Calculated properties

At the r2SCAN+rVV10 and r2SCAN level, Ba2S3 (space group No. 109) shows a largest shear thickness coupling k2 of 21.3 %, a largest clamped film e31f of 0.95 C/m² and a largest harvesting figure of 7.2 GPa.

At the BLYP level, MoB3 (space group R-3m) shows a density of states within about 0.2 eV of the Fermi level of 0.129 states/eV per atom.

At the r²SCAN level, a V_Ba (q = 0) center in Ba3Ge4 (space group No. 65) (site 4j at 0 0.34 0.5, Ba-rich) shows a unrelaxed formation energy of 3.21 eV and a change of net moment of 0.0 μB.

At the r²SCAN level, CsU2O4F5 (space group No. 63) shows a distance to the next valence band of 0.00 eV.

At the r²SCAN level, Al10Si2O19 (space group No. 6) shows a nearest neighbours (Si–O) of 1.59 Å and a nearest neighbours (Al–O) of 1.71 Å.

At the r²SCAN level, CuAu5 (space group C2/m) shows a reflectance (450 nm) of 47 %, a reflectance (550 nm) of 56 %, a reflectance (633 nm) of 75 % and a reflectance (650 nm) of 81 %.

At the PBEsol level, Pb3Zn4Se7 (space group Cm) shows a volume of 27.8 Å³ per atom.

According to r²SCAN, the (0001) surface of PdZrF6 (space group R-3) (ending in half a plane of Pd over 3 F, from the bulk band edges) has a surface electron affinity of 5.68 eV.

At the r2SCAN+rVV10 level, Th5Bi3 (space group No. 193) shows a net moment of 0.16 μB per atom.

At the r2SCAN+rVV10 level, CaTe2F10 (space group No. 15) shows an electron mass within layers of 2.0 m_e, an electron density of states mass of 2.9 m_e, an effective density of conduction states at 300 K of 1.3e+20 per cm³, a distance to the next conduction band of 0.07 eV, a hole mass of 5.3 m_e and a hole mass within layers of 5.5 m_e.

At the r2SCAN+U level, weberite Na2CuGaF7 shows a nearest neighbours (Cu–F) of 1.88 Å, a nearest neighbours (Ga–F) of 1.88 Å and a nearest neighbours (Na–F) of 2.13 Å.

According to r²SCAN, La4CoAl (space group No. 11) has a nearest neighbours (La–Co) of 2.49 Å and a nearest neighbours (La–Al) of 3.19 Å.

At the r²SCAN level, Sr2(CN2)Cl2 (space group No. 12) (at 300 K) shows a lattice thermal conductivity within one 100 nm grain (a) of 3.4 W/(m K), a lattice thermal conductivity within one 100 nm grain (b) of 3.2 W/(m K) and a lattice thermal conductivity within one 100 nm grain (c) of 2.6 W/(m K).

According to r²SCAN, Ga4Sb2O9 (space group Pbam) has a mean Bader charge (Ga) of 2.00 e, a mean Bader charge (Sb) of 1.97 e and a mean Bader charge (O) of -1.33 e.

At the r²SCAN level, Y3Ag4Sn2Si2 (space group No. 71) shows an energy of formation of -0.55 eV per atom.

At the r2SCAN+rVV10 level, cubic SrTl(110)/tetragonal CuAlS2(101) shows a shortest distance across of 2.79 Å and an interface dipole of -1.79 eV.

According to r²SCAN, the (110) surface of HfNb2Mo (space group Immm) has a surface energy of 2.49 J/m².

According to r²SCAN, Nb2Ru3Zn (space group No. 65) has an electrons per atom (filled shells, Nb 4d) of 4.0, a band centre from the Fermi level (filled shells, Nb 4d) of -3.58 eV, an electrons per atom (filled shells, Ru 4d) of 7.4, a band centre from the Fermi level (filled shells, Ru 4d) of -3.06 eV, an electrons per atom (filled shells, Zn 3d) of 10 and a band centre from the Fermi level (filled shells, Zn 3d) of -7.27 eV.

At the HSE06 level, a F_i center in a-Si0.3636N0.1818O0.4545 (mean over sites) (remark: this method missed its lab check in oxides; a learned potential made the glass; HSE06 spreads holes too much in silica; only 3 of 6 sites gave a value) shows a vertical level above valence band (charge 0 to -1) of 3.00 eV and a vertical level below conduction band (charge 0 to -1) of 2.45 eV.

According to r²SCAN, YAlSn (space group No. 63) has an interband ε2 (3 eV) of 18 and an interband ε2 (5 eV) of 8.2.

At the r²SCAN level, Y16Co4Al48C (space group No. 44) (no spin) shows an energy of formation of -0.46 eV per atom.

At the r²SCAN level, Ir4Si5 (space group No. 11) shows an elastic constant (C46) of 6.5 GPa.

At the PET-OMat-S (machine-learned potential) level, Sc4SbAsS2 (space group No. 166) (1 + 1 superlattice) shows an energy of formation of -1.49 eV per atom.

According to r2SCAN+U, Ba2CrWO6 (space group No. 139) has a distance to the next valence band of its spin of 1.07 eV.

According to r2SCAN with HSE06 band edges, a Ge_B center in K4B10O15(OH)4 (space group No. 15) (site 8f at 0.04 0.34 0.83) has a zero phonon line (hole capture at charge -1) of 4.06 eV, a relaxation energy (hole capture at charge -1) of 1.82 eV, a mean phonon energy (hole capture at charge -1) of 80 meV, a classical barrier to nonradiative capture (hole capture at charge -1) of 0.69 eV, an emission peak if radiative (hole capture at charge -1) of 2.24 eV and an emission width at 300 K (hole capture at charge -1) of 0.94 eV.

At the r2SCAN+rVV10 level, BaCuBi2 (space group Cmcm) shows a field gradient Vzz (Ba) of 1.39 ×10²¹ V/m², a field gradient's asymmetry (Ba) of 0.46, a quadrupole coupling size (Ba) of 7.95 MHz, a highest NQR line (Ba) of 4.11 MHz, a field gradient Vzz (Cu) of 1.36 ×10²¹ V/m² and a field gradient's asymmetry (Cu) of 0.35.

At the r2SCAN+U level, Sr3LaBiCu2HgO10 (space group P1) shows a mean Bader charge (Sr) of 1.61 e, a mean Bader charge (La) of 2.14 e, a mean Bader charge (Bi) of 2.26 e, a mean Bader charge (Cu) of 1.18 e, a mean Bader charge (Hg) of 0.81 e and a mean Bader charge (O) of -1.24 e.

At the r²SCAN level, Mg4Sb2N (space group No. 139) shows a unscreened plasma energy of free electrons of 3.08 eV, a least unscreened plasma energy over polarisations of 2.69 eV, a lowest plasmon of 14.86 eV, a sunlight absorbed by an opaque piece of 60 %, a daylight through a 10 nm film of 68 % and a width of hyperbolic range of 0.00 eV.

At the r²SCAN level, Na4Al3Si3O12 (space group P-43n) (at 600 K) shows a median free path (heat carriers) of 30 nm, a median speed (heat carriers) of 3.2 km/s and a median lifetime (heat carriers) of 6.5 ps.

At the r²SCAN level, NiPt5 (space group C2/m) shows a bulk modulus of 248 GPa.

According to r2SCAN+U+rVV10 and HSE06, Bi2FeO(SeO3)2Cl3 (space group P21/m) has a highest polar longitudinal frequency of 847 cm-1.

According to r2SCAN with HSE06 band edges, a N_S center in Mg3HgS4 (space group No. 31) (site 4b at 0.24 0.34 0.13, in the growth that favours it most) (remark: further charges may be stable) has a formation energy with Fermi level in mid gap of 3.65 eV.